Calculated properties

Within r²SCAN+rVV10, C$_{24}$H$_{32}$CuN$_{8}$O$_{4}$S$_{2}$ in P$\bar{1}$ is found to have a volume of 9.3 Å³/atom.